Calculated properties

When WPd3 in I4/mmm (-1% uniaxial strain along [110]) is calculated with DFT (PBEsol), the lowest optical phonon at the zone centre (negative if imaginary) is 122.8 cm⁻¹.
We ran SevenNet-0 (machine-learned potential) on cesium rhodium fluoride (CsRhF6) in R-3 and found that its lowest optical phonon at the zone centre (negative if imaginary) is 62.43 cm⁻¹.
We ran PET-OMat-S (machine-learned potential) on lithium gold arsenide (Li2AuAs) in P63/mmc and found that its lowest optical phonon at the zone centre (negative if imaginary) is -44.24 cm⁻¹.
When ZnTeO4 in P2/c is calculated with PET-OMat-S+D3(BJ) (machine-learned potential), the lowest optical phonon at the zone centre (negative if imaginary) is 112.6 cm⁻¹.
We ran PET-MAD-S 1.6+D3(BJ) (machine-learned potential) on 1T-hafnium(IV) selenide in P-3m1 (-0.8% uniaxial strain along [1-100]) and found that its lowest optical phonon at the zone centre (negative if imaginary) is 111.6 cm⁻¹.
When hafnium gallium antimonide (Hf2GaSb3) in P-4m2 (at 1.5 GPa) is calculated with DFT (r2SCAN), the lowest optical phonon at the zone centre (negative if imaginary) is 78.41 cm⁻¹.
We ran PET-OMat-S+D3(BJ) (machine-learned potential) on Rb2Na2MgZn3As4 in Fmm2 (at 4.5 GPa) and found that its lowest optical phonon at the zone centre (negative if imaginary) is 76.64 cm⁻¹.
When titanium vanadium carbide (TiV2C2) in Immm is calculated with vdW-DF3-opt2, the lowest optical phonon at the zone centre (negative if imaginary) is 216.2 cm⁻¹.
When Y2ScAu3O6 in C2/m is calculated with DFT (r2SCAN), the lowest optical phonon at the zone centre (negative if imaginary) is -39.61 cm⁻¹, the mean electronic relative permittivity is 5.563 and the long-wavelength refractive index (mean over directions) is 2.359.
We ran DFT (r2SCAN) on Al2BAs3 in P3m1 and found that its lowest optical phonon at the zone centre (negative if imaginary) is 70.29 cm⁻¹, its mean lattice thermal conductivity at 300 K is 34.74 W/(m K), its lattice thermal conductivity across the c axis at 300 K is 36.76 W/(m K), its lattice thermal conductivity along the c axis at 300 K is 30.69 W/(m K) and its mean lattice thermal conductivity at 300 K with a single isotope of each element is 34.91 W/(m K).
When intermetallic Ti3CuAl2 in P3m1 is calculated with DFT (PBEsol), the lowest optical phonon at the zone centre (negative if imaginary) is 75.73 cm⁻¹.
When ZrTeHCl in R3m is calculated with SevenNet-0+D3(BJ) (machine-learned potential), the lowest optical phonon at the zone centre (negative if imaginary) is 91.05 cm⁻¹.
When CoRh in Amm2 is calculated with MACE-MPA-0 (machine-learned potential), the lowest optical phonon at the zone centre (negative if imaginary) is 139.3 cm⁻¹.
We ran PET-MAD-S 1.6 (machine-learned potential) on barium fluosilicate in R-3m (+2% uniaxial strain along [0001]) and found that its lowest optical phonon at the zone centre (negative if imaginary) is -44.84 cm⁻¹.
When Sr6SiGeO2 in Imm2 (at 0.5 GPa) is calculated with DFT (r2SCAN), the lowest optical phonon at the zone centre (negative if imaginary) is 10.97 cm⁻¹.
We ran hybrid DFT (HSE06) on SbBP2 in P3m1 and found that its lowest optical phonon at the zone centre (negative if imaginary) is -30.10 cm⁻¹.
We ran DFT (PBEsol) on Mg3Hf2TiIr3Al3 in Imm2 (+0.75% biaxial strain in the (001) plane) and found that its lowest optical phonon at the zone centre (negative if imaginary) is 77.60 cm⁻¹.
We ran DFT (r2SCAN) on Sr3Ca3GeO8 in C2/m and found that its lowest optical phonon at the zone centre (negative if imaginary) is 76.52 cm⁻¹, its mean electronic relative permittivity is 3.404 and its long-wavelength refractive index (mean over directions) is 1.845.
When barium palladium oxide (BaPdO3) in C2/m is calculated with DFT (r2SCAN), the lowest optical phonon at the zone centre (negative if imaginary) is 46.71 cm⁻¹, the mean electronic relative permittivity is 5.364 and the long-wavelength refractive index (mean over directions) is 2.316.
We ran PET-OMat-S (machine-learned potential) on CdZnHg2STe3 in Amm2 (-2.4% biaxial strain in the (001) plane, other dimensions held) and found that its lowest optical phonon at the zone centre (negative if imaginary) is 14.86 cm⁻¹.
When cesium potassium zinc antimonide (Cs2K2ZnSb2) in R-3m is calculated with DFT (r2SCAN), the lowest optical phonon at the zone centre (negative if imaginary) is 26.90 cm⁻¹.
We ran PET-OMat-S (machine-learned potential) on yttrium scandium gallium nitride (YSc2GaN4) in Cmmm (-0.8% biaxial strain in the (001) plane) and found that its lowest optical phonon at the zone centre (negative if imaginary) is 59.54 cm⁻¹.
When gallium aluminum indium nitride (Ga4AlInN6) in Cmmm (-0.8% uniaxial strain along [001]) is calculated with DFT (r2SCAN), the lowest optical phonon at the zone centre (negative if imaginary) is 101.3 cm⁻¹.
When gallium aluminum phosphide (GaAlP2) in P-4m2 (at 3 GPa) is calculated with DFT (PBEsol), the lowest optical phonon at the zone centre (negative if imaginary) is 109.5 cm⁻¹, the mean lattice thermal conductivity at 300 K is 50.12 W/(m K), the lattice thermal conductivity across the c axis at 300 K is 52.81 W/(m K), the lattice thermal conductivity along the c axis at 300 K is 44.72 W/(m K) and the mean lattice thermal conductivity at 300 K with a single isotope of each element is 51.21 W/(m K).